{"formula": "ordered Al0.5Ga0.5P", "sg": "P-4m2, No. 115", "xc": "PET-MAD-S 1.6+D3(BJ) (machine-learned potential)", "unit cell volume (4 atoms) [Å³]": 80.41}